crystal & symmetry & theory & remark & result \\
\hline
CrRh4ZnGa2 & P4/mmm & DFT (r2SCAN) & - & energy above the hull (EAH) 0.0 meV atom⁻¹; E$_{coh}$ 4.64 eV per atom; Fermi-level density of states 0.62 per eV per atom; band-structure Sommerfeld coefficient γ$_{band}$ 11.76 mJ/(mol K²); D$_{calc}$ 10.32 g cm⁻³ \\
amorphous Ti53Ta36Al11 oxide & - & r2SCAN+rVV10 & a learned potential made the glass & S$_{vib}$(300 K) 2.19 k_B per atom; E$_{ZPE}$ 75.3 meV atom⁻¹ \\